DFT results

We ran r²SCAN and r²SCAN+rVV10 on tetragonal MgCdTe2 in I-42d (remark: signs depend on the cell's orientation) and found that its bare electronic contribution to r63 is -3.15 pm/V and its bare electronic contribution to r41 is -3.14 pm/V. We ran r²SCAN and r²SCAN+rVV10 on orthorhombic Ba2MgAs2 in Cmc21 (remark: signs depend on the cell's orientation) and found that its bare electronic contribution to r33 is -1.13 pm/V, its bare electronic contribution to r23 is 0.50 pm/V, its bare electronic contribution to r42 is 0.47 pm/V, its bare electronic contribution to r13 is 0.72 pm/V and its bare electronic contribution to r51 is 0.70 pm/V. When orthorhombic Rb2S3 in Cmc21 is calculated with r²SCAN and r²SCAN+rVV10 (remark: signs depend on the cell's orientation), the bare electronic contribution to r33 is 11.3 pm/V, the bare electronic contribution to r51 is 7.38 pm/V, the bare electronic contribution to r13 is 5.99 pm/V, the bare electronic contribution to r42 is 1.27 pm/V and the bare electronic contribution to r23 is 1.42 pm/V. We ran r2SCAN on orthorhombic Ba5HfN4F2 in Amm2 (remark: signs depend on the cell's orientation) and found that its bare electronic contribution to r42 is 6.26 pm/V, its bare electronic contribution to r23 is 5.76 pm/V, its bare electronic contribution to r51 is -3.34 pm/V, its bare electronic contribution to r33 is -0.29 pm/V and its bare electronic contribution to r13 is -3.26 pm/V. When monoclinic SnSbBS4 in P21 is calculated with r²SCAN and r²SCAN+rVV10 (remark: signs depend on the cell's orientation), the bare electronic contribution to r12 is -0.59 pm/V, the bare electronic contribution to r22 is -0.08 pm/V, the bare electronic contribution to r52 is -0.12 pm/V, the bare electronic contribution to r61 is -0.41 pm/V, the bare electronic contribution to r43 is 0.12 pm/V and the bare electronic contribution to r63 is -0.09 pm/V. When triclinic MgGa2Te3Se in P1 is calculated with r²SCAN and r²SCAN+rVV10 (remark: signs depend on the cell's orientation), the bare electronic contribution to r41 is 4.25 pm/V, the bare electronic contribution to r52 is 4.18 pm/V, the bare electronic contribution to r63 is 4.44 pm/V, the bare electronic contribution to r23 is 1.18 pm/V, the bare electronic contribution to r51 is -1.04 pm/V and the bare electronic contribution to r13 is -1.14 pm/V. When ZnAl2Se2S2 in C2 is calculated with r2SCAN (remark: signs depend on the cell's orientation), the bare electronic contribution to r43 is 1.58 pm/V, the bare electronic contribution to r32 is 1.55 pm/V, the bare electronic contribution to r61 is -1.42 pm/V, the bare electronic contribution to r12 is -1.43 pm/V, the bare electronic contribution to r22 is -0.27 pm/V and the bare electronic contribution to r41 is -0.13 pm/V. When hexagonal BaBr2 in P-62m is calculated with r²SCAN and r²SCAN+rVV10 (remark: signs depend on the cell's orientation), the bare electronic contribution to r11 is 0.26 pm/V. We ran r²SCAN and r²SCAN+rVV10 on cubic La3Au3Sb4 in I-43d (remark: signs depend on the cell's orientation) and found that its bare electronic contribution to r41 is -0.22 pm/V. When WO2F2 in Pmc21 is calculated with r²SCAN and r²SCAN+rVV10 (remark: signs depend on the cell's orientation), the bare electronic contribution to r33 is 5.38 pm/V, the bare electronic contribution to r13 is 0.51 pm/V, the bare electronic contribution to r23 is -0.09 pm/V, the bare electronic contribution to r42 is -0.09 pm/V and the bare electronic contribution to r51 is 0.32 pm/V. When BiZn2SbO6 in R3 is calculated with r2SCAN (remark: signs depend on the cell's orientation), the bare electronic contribution to r33 is -1.72 pm/V, the bare electronic contribution to r51 is -0.23 pm/V, the bare electronic contribution to r11 is 0.02 pm/V, the bare electronic contribution to r22 is -0.02 pm/V, the bare electronic contribution to r41 is 0.00 pm/V and the bare electronic contribution to r13 is -0.23 pm/V. We ran r2SCAN on tetragonal AgBSe2 in I-42d (remark: signs depend on the cell's orientation) and found that its bare electronic contribution to r41 is -1.61 pm/V and its bare electronic contribution to r63 is -1.46 pm/V.